Calculated properties

Nb2RuP3 [R32] by r2SCAN → cell volume (hexagonal axes, Z = 3) 273.2 Å³